According to r2SCAN+rVV10, the rhombohedral YOF(01-12)/tetragonal WSi2(110) interface (remark: an idealized interface; this method failed its lab check) has a frozen-ion A/C of the interface of 0.0 m²/F and a ΔEOT in the optical (ion-clamped) limit of 0.0 Å.
At the r2SCAN+rVV10 level, amorphous Ge3N4 on Ge(001), slab 2 of 3 (remark: an idealized interface; not checked against measurements) shows a frozen-ion A/C of the interface of 0.9 m²/F and a ΔEOT in the optical (ion-clamped) limit of 0.3 Å.